Crystal	Space group	Functional	Remark	Conventional cell volume [Å³]	Number of atoms in the cell
η-AuSn4	Ccce	CHGNet 0.3.0 (machine-learned potential)	doubtful: it relaxed to a cell whose proportions differ from the given one's by over 8%	544.0	20